Simulation summary

TiMnTe4 (P-3m1), at 2 GPa by r2SCAN+rVV10 => lowest zone-centre optic mode frequency (negative when imaginary) 28.97 cm^-1
PdNi<sub>2</sub>InSb (P3m1) by DFT (PBEsol) => lowest zone-centre optic mode frequency (negative when imaginary) 88.91 cm^-1
SrCaNI (R-3m) by DFT-LDA => lowest zone-centre optic mode frequency (negative when imaginary) 52.66 cm^-1
MgY2ZrN4 (I-42m) by MACE-MPA-0 (machine-learned potential) => lowest zone-centre optic mode frequency (negative when imaginary) 154.0 cm^-1
Ti<sub>3</sub>CuN (P6<sub>3</sub>/mmc) by PET-OMat-S (machine-learned potential) => lowest zone-centre optic mode frequency (negative when imaginary) -67.52 cm^-1
NaLiTa<sub>2</sub>S<sub>4</sub> (P-3m1) by PET-OMAD-S (machine-learned potential) => lowest zone-centre optic mode frequency (negative when imaginary) 43.07 cm^-1
RbTe (Pbam) by DFT (PBEsol) => lowest zone-centre optic mode frequency (negative when imaginary) 18.16 cm^-1
MgZn<sub>4</sub>Se<sub>4</sub>Te (Imm2) by PET-MAD-S 1.6 (machine-learned potential) => lowest zone-centre optic mode frequency (negative when imaginary) 45.86 cm^-1